DFT results

anisotropic Eliashberg theory in r2SCAN gives Ti₂TaAlC₂ [P6₃/mmc, no. 194] a superconducting temperature by anisotropic Eliashberg theory in r2SCAN of 0.0 K.

anisotropic Eliashberg theory in r2SCAN gives LaCu₂P₂ [I4/mmm, no. 139] a superconducting temperature by anisotropic Eliashberg theory in r2SCAN of 1.0 K.